First-principles data

When orthorhombic In₂ZnAu₈ (Immm) is calculated with DFT-r2SCAN, the CIELAB lightness L* is 89, the a* (CIELAB colour) is 0.00, the CIELAB b* is 5 and the CIE 1976 a,b chroma is 5.